formula	symmetry	system	functional	atomic volume [Å^3/atom]
monoclinic SrVSi2O6	C2/c, No. 15	-	r2SCAN+U	11.8
trigonal RhPd2Sb6	P-31m, No. 162	-	DFT (r2SCAN)	23.5
La2Ni5Zn2	R-3m	-	DFT (r2SCAN)	15.6
monoclinic Tl2GaSnSe4	C2, No. 5	-	r2SCAN+rVV10	27.8
triclinic ordered Hf0.5Ti0.5S1.5Se0.5	P1, No. 1	-	r2SCAN+D3(BJ)	21.3
tetragonal Cs2SCl2Br4	I4/mmm, No. 139	-	hybrid DFT (HSE06)	34.8
Sc3As2Se	P-3m1	+1% uniaxial strain along [11-20]	DFT (r2SCAN)	20.7
BeSiBi2	I-42d	-	DFT (PBEsol)	26.8
trigonal Hf2TaSe4Te2	P3m1, No. 156	-1% [1-100] uniaxial strain	r2SCAN+D3(BJ)	25.7
hexagonal ScRh3Ge2	P63/mmc, No. 194	-	DFT (r2SCAN)	15.1
La2Ir3RhGe4	P-4m2	-	PET-OMat-S (machine-learned potential)	19.0
rhombohedral UHSeI	R3m, No. 160	-	r2SCAN+rVV10	23.9